Compound	Space group	Functional	Remark	Result
YGeTe	P4/nmm	DFT (r2SCAN)	-	cell volume V 153.2 Å³; number of formula units Z 2; volume per atom 25.53 Å³
orthorhombic FePdB₂	Amm2	SevenNet-0 (machine-learned potential)	doubtful: it relaxed to a cell whose proportions differ from the given one's by over 8%	cell volume V 74.39 Å³; number of atoms in the cell 8
cubic AgCdAs	F4̄3m	DFT (r2SCAN)	-	cell volume V 264.1 Å³; number of atoms in the cell 12
rhombohedral Mo₂W₅	R3̄m	DFT (PBEsol)	-	cell volume V (hexagonal axes, 21 atoms) 327.3 Å³; volume per atom 15.58 Å³